Compound	Symmetry	Functional	Remark	ΔH_mix relative to W2O3I4 (C2/m) and W2O3Br4 (C2/m) [meV atom⁻¹]
W4O6I5Br3	No. 1	PET-MAD-S 1.6 (machine-learned potential)	doubtful: it includes the strain energy of another functional's geometry	-0.712